Ge7Se6Te (space group C2/m, no. 12)
functional: MACE-MPA-0 (machine-learned potential)
unit cell volume: 651.3 Å³
number of atoms in the cell: 28
volume per atom: 23.26 Å³

Zn4SeTe3 (space group Cm)
functional: PET-OMat-S (machine-learned potential)
volume of the unit cell: 449.2 Å³
number of atoms in the cell: 16

La2AsN (space group P4/mmm, no. 123)
functional: DFT-PBEsol
cell volume V (Z = 1): 95.14 Å³

HfZr2In3C6 (space group Pm, no. 6)
functional: DFT-PBEsol
unit cell volume (Z = 1): 157.1 Å³
volume per atom: 13.09 Å³

Zn2Ge3O8 (space group C2/m, no. 12)
functional: DFT-r2SCAN
cell volume V (26 atoms): 271.7 Å³

In2AlF5 (space group C2/c, no. 15)
functional: r2SCAN+rVV10
cell volume V: 478.1 Å³
number of atoms in the cell: 32

MnFeNi2 (space group P4/mmm)
functional: MEAM (force field)
unit cell volume: 46.37 Å³
number of formula units Z: 1

Zr2TaTc2C3 (space group I4/mmm, no. 139)
functional: DFT-r2SCAN
volume of the unit cell: 206.1 Å³
number of formula units Z: 2
volume per atom: 12.88 Å³

Ti9O17 (space group C2/m, no. 12)
functional: DFT-r2SCAN
cell volume V (52 atoms): 590.7 Å³

rock-salt zinc oxide (space group Fm-3m, no. 225)
functional: DFT (LDA)
volume of the unit cell (8 atoms): 73.98 Å³
volume per atom: 9.248 Å³

CdInAlSe4 (space group I-4)
functional: DFT-HSE06
volume of the unit cell: 394.5 Å³
number of formula units Z: 2

Zr3Rh4Sn (space group Pm, no. 6)
functional: DFT-r2SCAN
conventional cell volume (Z = 1): 142.6 Å³
volume per atom: 17.83 Å³

Al2NiAg (space group R3m, no. 160)
functional: DFT-PBEsol
cell volume (hexagonal axes, 12 atoms): 174.1 Å³

ScCuGe (space group R3m, no. 160)
functional: DFT-r2SCAN
cell volume V (hexagonal axes, Z = 9): 450.1 Å³
volume per atom: 16.67 Å³

half-Heusler LiMgP (space group F-43m, no. 216)
functional: DFT-r2SCAN
volume of the unit cell (12 atoms): 214.7 Å³
volume per atom: 17.89 Å³

EuRu2SiP (space group I4mm, no. 107)
functional: DFT-r2SCAN
cell volume: 168.6 Å³
number of formula units Z: 2